Task: estimate the r2SCAN+rVV10 result for C4H7ClN2Na2O4S (space group Imma) (remark: without LO-TO splitting).
Answer: highest phonon wavenumber at q = 0 (without LO–TO splitting) 3574 cm^-1

Task: estimate the HSE result for LaBiAl2O6 (space group Imm2) (uniaxial strain ∥ [100]: +3%) (remark: without LO-TO splitting).
Answer: highest phonon wavenumber at q = 0 (without LO–TO splitting) 761 cm^-1

Task: estimate the PET-OMat-S (machine-learned potential) result for CoPtNi2Ag4 (space group I4mm) (remark: without LO-TO splitting).
Answer: highest phonon wavenumber at q = 0 (without LO–TO splitting) 206 cm^-1